We ran DFT-PBE on BaGeF6 in R-3m and found that its unit cell volume (hexagonal axes) is 351.4 Å³ and its number of atoms in the cell is 24.
When SiO2 in P6_222 is calculated with DFT-r2SCAN, the cell volume V is 122.8 Å³ and the number of formula units Z is 3.
When Tc6Sn2Sb3As9 in C2 is calculated with r2SCAN+rVV10, the unit cell volume (40 atoms) is 719.2 Å³ and the volume per atom is 17.98 Å³.
When K2Al2As2O in P-1 is calculated with SevenNet-0+D3(BJ) (machine-learned potential), the unit cell volume (Z = 1) is 157.4 Å³.
When MgIn2Ga2 in P4/mbm is calculated with DFT-PBEsol, the volume of the conventional unit cell is 217.6 Å³, the number of atoms in the cell is 10 and the volume per atom is 21.76 Å³.
When Cd4BeSe5 in I-4 is calculated with DFT-r2SCAN, the unit-cell volume is 519.6 Å³ and the number of formula units Z is 2.
When Tl5Cu9Te10 in I-4 is calculated with DFT-r2SCAN, the unit cell volume (48 atoms) is 1232 Å³ and the volume per atom is 25.67 Å³.
When β-PbO2 in P42/mnm is calculated with N12, the cell volume (Z = 2) is 84.70 Å³.